Sr3CaCl8 (space group Pm-3m) was studied in PBEsol+D3 (remark: doubtful: it includes the strain energy of another functional's geometry), where its energy of mixing ΔE_mix (reference states: SrCl2 and CaCl2, both in space group Fm-3m) equals 5.206 meV per atom.
Within rVV10, MnSeF (space group P3m1) (+1.5% shear, axes [11-20] and [1-100]) is found to have a near-Fermi-level density of states (DOS, window half-width ≈ 0.2 eV) of 0.376 states/eV per atom, a ⟨vF⟩ of 2.814 10⁵ m/s, a spin polarisation near the Fermi level of 99.72 %, a maximum spin magnetic moment on a single atom of 3.771 μB, an energy difference ΔE with respect to the unstrained lattice of 0.155 meV per atom and a shearing stress of 0.203 GPa.